Compound & Space group & System & Functional & Remark & Result \\
\hline
AgPtTe4 & P2/m & - & r²SCAN+rVV10 & - & volume per atom 26 Å³ per atom \\
NH4Y(C2O4)(SO4)·H2O & P21/c & V_{H} center, site 4e at 0.03 0.59 0.26 & r²SCAN+rVV10 with HSE06 band edges & - & no. of unpaired electrons for defect charge +1 0.00; no. of unpaired electrons for defect charge 0 1; no. of unpaired electrons for defect charge -1 0.00 \\
Se8Te3W & R-3m & at 2 GPa & r²SCAN+rVV10 & - & volume change -5.632 % \\
MnNi4Y & Cmmm & - & r2SCAN & - & elastic tensor component C44 55.0 GPa; elastic tensor component C55 88.9 GPa; elastic tensor component C66 58.1 GPa \\
Ge6V2W & C222 & - & r2SCAN & - & mean Bader effective charge QB of V 0.96 e; mean Bader effective charge QB of W 0.35 e; mean Bader effective charge QB of Ge -0.38 e \\
B6Ir11Zn6 & Pmmm & - & r2SCAN & - & Ir 5d orbital occupancy per atom 8.1; iridium 5d band centre (filled states only, Fermi level at zero) -3.74 eV; Zn 3d orbital occupancy per atom 10; zinc 3d band centre (filled states only, Fermi level at zero) -7.53 eV; B 2p orbital occupancy per atom 2.6; boron 2p band centre (filled states only, Fermi level at zero) -5.71 eV \\
Ga2SnO4 & Ama2 & - & r2SCAN & - & ωLO,max 825 1/cm \\
C5FeO5 & C2/c & - & r²SCAN+rVV10 & - & ΔHf -0.7 eV per atom \\
P-3m1 TiSe2(0001) on Cmcm ZrGe2(001) & - & - & r²SCAN+rVV10 & - & work of separation per unit area 0.793 J m-2; shortest interatomic distance across the interface 2.74 Å; contact potential difference Φ(TiSe2) − Φ(ZrGe2) 1.10 eV \\
AlMn3Ni4 & I4/mmm & - & r2SCAN & - & nickel site moment 0.79 μB; aluminum site moment -0.05 μB \\
F8IrLi2Sr & P-1 & - & r2SCAN & - & calculated E_gap 0.9 eV \\
Ba2Au6Si3 & P-62m & - & r2SCAN & - & imaginary part of the interband dielectric function at 0.5 eV 34; imaginary part of the interband dielectric function at 0.75 eV 42; imaginary part of the interband dielectric function at 1 eV 30; imaginary part of the interband dielectric function at 1.25 eV 25; imaginary part of the interband dielectric function at 1.5 eV 20; imaginary part of the interband dielectric function at 2 eV 14 \\
Ca2Cr5La8O30Ti5 & P-1 & - & HSE06 & - & calculated E_gap 1.1 eV \\
CNiY & P42/mmc & - & r2SCAN & - & average Bader volume of Y 14.4 Å3; average Bader volume of Ni 17.0 Å3; average Bader volume of C 13.9 Å3 \\
Cu3Sr & R-3m & - & N12-SX & - & electronic DOS in a window of about ±0.2 eV centered on the Fermi energy 0.313 states/eV per atom; Fermi-surface average of vF 8.496 10⁵ m/s \\
epsilon1-Cu3Ge & - & +2% biaxial strain in the (010) plane & PET-OMAD-S (machine-learned potential) & - & volume per atom 12 Å³ per atom \\
Cl8Hg2V3 & C2/m & - & HSE06 & - & calculated single-spin-channel band gap 1.79 eV \\
KLi2NbSe4 & I-42m & - & HSE06 & - & calculated E_gap 2.3 eV \\
ErMg2 & P63/mmc & (0001) surface, ending in Er over Mg and, on the other side, ending in 3 Mg over Er & r2SCAN & - & mean E_surf 1.03 J m-2; directionally averaged mean tensile surface stress f 0.5 N/m \\
AuCoSe2 & P21/m & - & r2SCAN & - & imaginary part of the interband dielectric function at 3 eV 8.6; imaginary part of the interband dielectric function at 5 eV 7.6 \\
Au3TaTe4 & P-43m & on the lattice of Ag3TaTe4 & CAM-B3LYP & - & calculated direct band gap 4.392 eV \\
AgPdTe2 & Pmma & - & r2SCAN & - & bandgap calculated with spin–orbit coupling (SOC) 0.00 eV \\
Cl9RbW3 & P-3 & - & r²SCAN+U & - & net spin moment 0.0 Bohr magnetons per atom \\
AcIN2Pu & P21/m & - & r²SCAN+rVV10 & - & ΔE to next VB (same spin) 0.11 eV \\
As6B7N & R3 & - & GW (G0W0@r²SCAN) & - & calculated direct band gap 3.272 eV \\
C2H5CdN3O5S(110) & P-1 & terminated by H over H, H, H, O, O, CN and H & r²SCAN+rVV10 & - & specific surface energy 0.4 J m-2 \\
O3SnTi & P21/m & Sb_{Sn} center, in the growth that favours it most & r²SCAN+rVV10 with HSE06 band edges & further charges may be stable & defect formation energy of the 0 charge state for EF at the valence band edge 1.60 eV; defect formation energy of the -1 charge state for EF at the valence band edge 4.50 eV; defect formation energy of the -2 charge state for EF at the valence band edge 6.81 eV; defect formation energy of the -3 charge state for EF at the valence band edge 9.39 eV \\
ordered Si3.5Ge0.5C3 & R3m & at 2 GPa & rev-vdW-DF2 & - & volume per atom 12 Å³ per atom \\
ordered IrIn0.5Ga0.5 & P4/mmm & - & r2SCAN & - & softest optical mode frequency at q = 0 (negative if unstable) 65.45 1/cm \\
B2O7Sn2(010) & C2/m & - & r2SCAN & - & specific surface energy 1.0 J m-2 \\
Sc2GeS & I41/amd & - & r2SCAN & - & volume per atom 19 Å³ per atom \\
Tl3CeY2Te6 & C2/m & - & r²SCAN+rVV10 & - & electron effective mass for density of states calculations 14 m_e; conduction band effective density of states Nc at 300 K 1.3e+21 cm^-3; energy distance to the next-lowest conduction band with the same spin orientation 0.00 eV; hole mass 0.54 m_e; hole density-of-states effective mass 0.42 m_e; effective density of states in the valence band at 300 K 6.7e+18 cm^-3 \\